formula; space group; method; result
calcium platinum gold phosphide Ca₂PtAuP₂; Amm2, no. 38; r²SCAN+SOC; "volume of the unit cell 244.2 Å³; number of atoms in the cell 12"
calcium hafnium nitride CaHfN₂; R3̄m, no. 166; LDA; "unit cell volume (hexagonal axes) 183.5 Å³; number of formula units Z 3"
SrSbAs; P2₁/m, no. 11; r²SCAN+rVV10; unit cell volume (Z = 2) 182.6 Å³
In₄SeS; Amm2, no. 38; PBEsol; unit cell volume (12 atoms) 299.4 Å³
Y₃IrPt₂Sn₃ intermetallic; P6̄2m, no. 189; r2SCAN; "conventional cell volume 193.1 Å³; number of atoms in the cell 9"
Fe₂O(PO₄); I4₁md, no. 109; r²SCAN+U; "conventional cell volume (Z = 4) 360.3 Å³; volume per atom 11.26 Å³"
NbSi₇C₈; P3m1, no. 156; r2SCAN; "volume of the unit cell 172.8 Å³; number of formula units Z 1; volume per atom 10.80 Å³"
ErLa₁₅Ni₁₃ intermetallic; Amm2, no. 38; PBE; "unit cell volume 1336 Å³; number of formula units Z 2"
Sc₃Ti₃Ru₂Al₄ intermetallic; I4/mmm, no. 139; PBEsol; "cell volume V 393.1 Å³; number of atoms in the cell 24"
Ba4Sb2O; I4mm; HSE06; "cell volume 511.1 Å³; number of atoms in the cell 14"
In4BP2Sb3; R3m; HSE06; "conventional cell volume (hexagonal axes) 830.7 Å³; number of formula units Z 3"
Ba₂CN₂Br₂; C2/m, no. 12; HSE06; cell volume (Z = 2) 377.5 Å³
LuNi2Si2; I4/mmm; r²SCAN+rVV10; cell volume (Z = 2) 141.3 Å³
AlHTe; R3̄, no. 148; r2SCAN; "conventional cell volume (hexagonal axes) 1325 Å³; number of atoms in the cell 54; volume per atom 24.54 Å³"
magnesium chromium oxide MgCrO₄; F4̄3m, no. 216; PBE; "unit cell volume 575.8 Å³; number of atoms in the cell 24"
TlGeSe3; Pbca; r2SCAN; "cell volume V 1237 Å³; number of formula units Z 8"
Mg3BeGe4P8; C2; MACE-MPA-0 (machine-learned potential); conventional cell volume (Z = 2) 680.9 Å³
palladium cadmium selenide Pd₅CdSe; P4/mmm, no. 123; r2SCAN; "unit cell volume 114.7 Å³; number of atoms in the cell 7; volume per atom 16.39 Å³"
BiNO₂F₆; Cmmm, no. 65; SevenNet-l3i5+D3(BJ) (machine-learned potential); unit cell volume (20 atoms) 307.6 Å³
L12 LuAl₃; -; r2SCAN; "cell volume 71.92 Å³; number of formula units Z 1"
TlInBi2; Pmma; SevenNet-0 (machine-learned potential); "cell volume V (Z = 2) 257.1 Å³; volume per atom 32.14 Å³"
MgHg3S2Se2; R3m; MACE-MPA-0 (machine-learned potential); cell volume (hexagonal axes, 24 atoms) 672.4 Å³
ceria (CeO₂); Fm3̄m, no. 225; PET-OMat-S+D3(BJ) (machine-learned potential); cell volume V (Z = 4) 160.2 Å³
CoAu₅ intermetallic; P4/mmm, no. 123; PBEsol; "unit-cell volume 95.80 Å³; number of atoms in the cell 6"